First-principles data

monoclinic LaLuTa<sub>2</sub>O<sub>8</sub> in C2; r2SCAN; unit cell volume: 307.5 Å³; number of formula units Z: 2; volume per atom: 12.81 Å³
monoclinic Mg<sub>3</sub>Au<sub>2</sub>In<sub>2</sub>Ge<sub>2</sub> in Cm; HSE06; unit cell volume: 381.7 Å³; number of atoms in the cell: 18; volume per atom: 21.20 Å³
cubic LaFe<sub>7</sub>O<sub>12</sub> in Im-3; MACE-MPA-0 (machine-learned potential); unit cell volume: 438.2 Å³; number of formula units Z: 2
ZnGa2TiN4 in P-42m; r2SCAN; unit cell volume (Z = 1): 93.12 Å³
trigonal B<sub>2</sub>NP in P3m1; MACE-MPA-0 (machine-learned potential); unit cell volume (Z = 1): 36.26 Å³
tetragonal CoFeN<sub>2</sub> in I-42d; r2SCAN; unit cell volume: 164.3 Å³; number of atoms in the cell: 16; volume per atom: 10.27 Å³
trigonal Ga<sub>2</sub>BAl<sub>3</sub>As<sub>6</sub> in P31m; SevenNet-0 (machine-learned potential); unit cell volume (Z = 1): 261.4 Å³
Ba2EuCu3O7 in Pmmm; r2SCAN; unit cell volume: 174.2 Å³; number of formula units Z: 1
Mo4Cu3 in Fmmm; MACE-MPA-0 (machine-learned potential); unit cell volume: 400.7 Å³; number of atoms in the cell: 28
rhombohedral BiInTe<sub>3</sub> in R3m; SCAN+rVV10; unit cell volume (hexagonal axes): 492.7 Å³; number of atoms in the cell: 15
Ba3Ti3O8 in Cmcm; HSE06; unit cell volume: 809.2 Å³; number of atoms in the cell: 56; volume per atom: 14.45 Å³
rhombohedral WVC<sub>2</sub> in R-3m; vdW-DF3-opt1; unit cell volume (hexagonal axes): 115.6 Å³; number of atoms in the cell: 12
B3 MgS; PET-MAD-S 1.6 (machine-learned potential); unit cell volume: 181.6 Å³; number of formula units Z: 4
monoclinic CoF<sub>3</sub> in P2<sub>1</sub>/c; r²SCAN+U; unit cell volume (Z = 4): 197.6 Å³; volume per atom: 12.35 Å³
rhombohedral YCd<sub>2</sub>BiO<sub>6</sub> in R3; SevenNet-0 (machine-learned potential); unit cell volume (hexagonal axes, Z = 3): 435.7 Å³
Ni3FeSe4 in P-43m; r2SCAN; unit cell volume: 155.4 Å³; number of atoms in the cell: 8